Calculated properties

MnRu2Sb (space group Fm-3m)
functional: DFT-PBEsol
volume of the conventional unit cell (Z = 4): 233.8 Å³